DFT results

| compound | space group | functional | result |
|---|---|---|---|
| PuIr3B2 | P6/mmm | r2SCAN | cell volume V (Z = 1) 80.81 Å³; volume per atom 13.47 Å³ |
| Li2SnGeSe3S | Cm | HSE06 | unit cell volume 385.8 Å³; number of formula units Z 2 |
| Mg2CuAlSe4 | I-42m | HSE06 | volume of the unit cell (16 atoms) 384.0 Å³ |
| CoNi<sub>4</sub>Cu<sub>5</sub> | P-6m2, no. 187 | PET-MAD-S 1.6 (machine-learned potential) | volume of the conventional unit cell 108.1 Å³; number of formula units Z 1; volume per atom 10.81 Å³ |
| BeZrIrAl | P4<sub>2</sub>/mmc, no. 131 | PET-OMat-S (machine-learned potential) | cell volume 122.3 Å³; number of atoms in the cell 8 |
| Bi<sub>3</sub>SbSeTe<sub>5</sub> | Pm, no. 6 | MACE-MPA-0+D3(BJ) (machine-learned potential) | unit cell volume 324.2 Å³; number of formula units Z 1 |
| barium monosilicide | Cmcm, no. 63 | r²SCAN+rVV10 | cell volume (Z = 4) 248.6 Å³ |
| Y<sub>2</sub>TiAlC | P4/mmm, no. 123 | PET-OMAD-S (machine-learned potential) | volume of the unit cell (Z = 1) 98.45 Å³ |